First-principles data

compound & space group & case & method & phonon thermal conductivity along the a axis [W/(m·K)] & lattice contribution to the b-axis thermal conductivity [W/(m·K)] & c-axis lattice thermal conductivity [W/(m·K)] \\
\hline
Na$_2$ReO$_3$ & P6$_3$/mcm, #193 & at 600 K & r2SCAN meta-GGA & 1.8 & 1.8 & 1.5 \\